According to r²SCAN and r²SCAN+rVV10, InPSeS3 in P1, no. 1 (remark: signs depend on the cell's orientation) has an ionic contribution to the clamped EO tensor element r52 of 1.63 pm/V, an ionic contribution to the clamped EO tensor element r41 of 1.45 pm/V, an ionic contribution to the clamped EO tensor element r63 of 1.05 pm/V, an ionic contribution to the clamped EO tensor element r13 of 0.82 pm/V, an ionic contribution to the clamped EO tensor element r23 of -0.86 pm/V and an ionic contribution to the clamped EO tensor element r51 of 0.93 pm/V.